Crystal	Space group	Theory	Remark	Direct absorption onset at α = 1 μm⁻¹ [eV]	Calculated absorption onset energy minus bandgap [eV]	Direct absorption onset at α = 10 μm⁻¹ [eV]	α_dir(589 nm) [per μm]	Limiting efficiency of a 0.5-micrometre-thick solar cell based on the direct absorption spectrum [%]
KSmMgCl6	P-31c	r2SCAN+rVV10 shifted to the HSE06 gap	4f levels left out	6.57	0.10	6.70	0.00	0.0
Na3LaCe2S6	C2/m	r2SCAN+rVV10 shifted to the HSE06 gap	-	2.91	0.06	5.33	0.00	5.1